r2SCAN + SOC gives CuInV4S8 (I-4m2) an orbital moments (spins along c, V) of -0.026 μB and an orbital moments (spins along a, V) of -0.020 μB.

r2SCAN + SOC predicts that VCo4Zn3 (I4/mmm) has an orbital moments (spins along [1 −1 0], Co) of 0.061 μB and an orbital moments (spins along c, Co) of 0.050 μB.